Simulation summary

orthorhombic ordered Mg0.25Hg0.75S0.75Te0.25 [Pmn21] was studied in HSEsol, where its volume of the unit cell equals 422.5 Å³, its number of atoms in the cell equals 16 and its volume per atom equals 26.40 Å³.